When Ga1 Ge1 Li1 (P6_3mc, #186) is calculated with MACE-MPA-0 (machine-learned potential), the volume of the unit cell (Z = 2) is 105.7 Å³ and the volume per atom is 17.62 Å³.
We ran r2SCAN+U on F6 Li2 Na2 Ni1 (P-31m, #162) and found that its volume of the unit cell is 117.0 Å³ and its number of formula units Z is 1.